Simulation summary

Li2AcAlSe3S (Cm); r²SCAN; cell volume V: 372.3 Å³; number of atoms in the cell: 16
orthorhombic SnGeSi$_{2}$O$_{8}$ (Immm, no. 71); LAK; volume of the conventional unit cell: 224.3 Å³; number of formula units Z: 2
orthorhombic barium strontium sulfide (Ba$_{3}$SrS$_{6}$) (Imm2, no. 44); PET-OMat-S+D3(BJ) (machine-learned potential); volume of the unit cell (20 atoms): 547.3 Å³
orthorhombic cesium silver niobium telluride (Cs$_{2}$AgNbTe$_{4}$) (Fddd, no. 70); r²SCAN+rVV10; volume of the unit cell (64 atoms): 2568 Å³; volume per atom: 40.12 Å³
trigonal scandium hafnium nitride (Sc$_{2}$HfN$_{3}$) (P-3m1, no. 164); r²SCAN; volume of the unit cell (6 atoms): 68.60 Å³
Ag5Cu (Amm2); MEAM (force field); cell volume V (12 atoms): 192.5 Å³
tetragonal SrZrO3 (I4/mcm); PET-OMat-S (machine-learned potential); volume of the unit cell: 283.9 Å³; number of atoms in the cell: 20
hexagonal vanadium aluminum tin carbide (V$_{4}$AlSnC$_{2}$) (P-6m2, no. 187); r²SCAN; cell volume V (8 atoms): 100.6 Å³
Hf5FePd14 (P4/m); r²SCAN; conventional cell volume (20 atoms): 313.2 Å³
rhombohedral lithium lead fluoride (LiPbF$_{3}$) (R3c, no. 161); r²SCAN; unit cell volume (hexagonal axes): 368.1 Å³; number of atoms in the cell: 30
MnCoSi (P-62m); r²SCAN; cell volume (Z = 3): 107.8 Å³
Bi2TaNbO8 (C2); r²SCAN+rVV10; conventional cell volume (24 atoms): 312.2 Å³; volume per atom: 13.01 Å³
orthorhombic Zr$_{4}$C$_{2}$P (Cmcm, no. 63); r²SCAN; volume of the unit cell: 443.0 Å³; number of atoms in the cell: 28; volume per atom: 15.82 Å³
hexagonal La$_{2}$O$_{2}$S; PBE; unit cell volume: 99.55 Å³; number of formula units Z: 1
hexagonal La$_{3}$CuSiSe$_{7}$ (P6$_{3}$, no. 173); vdW-DF3-opt1; volume of the conventional unit cell: 596.6 Å³; number of atoms in the cell: 24
PdAsS (P213); PBEsol; volume of the unit cell: 208.0 Å³; number of formula units Z: 4; volume per atom: 17.33 Å³
HfNi8 (I4/mmm); PBEsol; unit-cell volume: 203.5 Å³; number of formula units Z: 2; volume per atom: 11.31 Å³
tetragonal Zr$_{2}$MnFeRu$_{4}$ intermetallic (I4/mmm, no. 139); PBEsol; volume of the unit cell (16 atoms): 237.3 Å³
cubic titanium tin oxide (Ti$_{3}$SnO$_{8}$) (P-43m, no. 215); PBEsol; conventional cell volume (12 atoms): 116.3 Å³
trigonal CuIn$_{2}$ intermetallic (P-3m1, no. 164); r²SCAN; unit-cell volume (3 atoms): 61.64 Å³
LiNiH3 (Pm-3m); r²SCAN; unit cell volume: 33.31 Å³; number of formula units Z: 1
tetragonal zirconium titanium silicide (ZrTiSi) (I4/mmm, no. 139); HISS; conventional cell volume: 208.0 Å³; number of atoms in the cell: 12
orthorhombic rhodium silicide (Rh$_{2}$Si) (Pnma, no. 62); PBE; volume of the unit cell (12 atoms): 160.9 Å³; volume per atom: 13.41 Å³
Ba5Fe2Cr3O14 (Cm); PBE+U; unit cell volume (48 atoms): 703.2 Å³; volume per atom: 14.65 Å³